Q: What does r²SCAN+D4 give for HfH2TeO6 (Cm)?
A: The cell volume V (20 atoms) is 228.6 Å³.

Task: estimate the r²SCAN result for VSi (Fm-3m).
Answer: unit cell volume (8 atoms) 115.3 Å³

Task: estimate the r²SCAN result for MgAu6Sb (P4/mmm).
Answer: unit cell volume 146.8 Å³ and number of atoms in the cell 8

Task: estimate the r²SCAN+rVV10 result for Pd2NpSb (Pnma).
Answer: conventional cell volume 325.1 Å³, number of atoms in the cell 16 and volume per atom 20.32 Å³